Na2 Pt1 [No. 194] was studied in WC, where its calculated band gap equals 0.0 eV.
Within GGA-PBE, a 2D slab of As1 Ge2 P1 is found to have a calculated band gap of 1.5 eV.
Al1 In1 S2 [No. 140] was studied in HSE, where its calculated band gap equals 0.3 eV.
Within r²SCAN+rVV10, ThCl4 [I41/amd] is found to have a calculated band gap of 4.2 eV.